{"formula": "V(110) on HfO2(210) (polar orthorhombic hafnia structure)", "xc": "r2SCAN+rVV10", "spacing [Å]": 1.38}
{"formula": "Pt(111)/corundum-structured In2O3(0001) stack", "xc": "r2SCAN+rVV10", "spacing [Å]": 2.23}
{"formula": "Ni(001) on BeO(11−20) (wurtzite structure)", "xc": "r2SCAN+rVV10", "spacing [Å]": 2.03}
{"formula": "RuAl(110)/KCl(110) stack", "xc": "r2SCAN+rVV10", "spacing [Å]": 2.72}
{"formula": "Mo(110)/MgO(001) stack", "xc": "r2SCAN+rVV10", "spacing [Å]": 2.60}
{"formula": "Mo(110)/TiO2-terminated BaTiO3(001) stack", "xc": "r2SCAN+rVV10", "spacing [Å]": 1.84}
{"formula": "Ir(111)/LaAlO3(10−10) stack", "xc": "r2SCAN+rVV10", "spacing [Å]": 1.98}
{"formula": "Ag(111)/layered boron nitride-structured BN(0001) stack", "xc": "r2SCAN+rVV10", "spacing [Å]": 3.40}
{"formula": "Cr(110)/KTaO3(110) stack", "xc": "r2SCAN+rVV10", "spacing [Å]": 1.28}
{"formula": "Cu(111) on LaAlO3(10−10) (rhombohedral perovskite structure)", "xc": "r2SCAN+rVV10", "spacing [Å]": 1.69}
{"formula": "Pd(001)/corundum-structured Al2O3(0001) stack", "xc": "r2SCAN+rVV10", "spacing [Å]": 1.91}
{"formula": "Rh(001)/CuAlO2(01−12) stack", "xc": "r2SCAN+rVV10", "spacing [Å]": 1.76}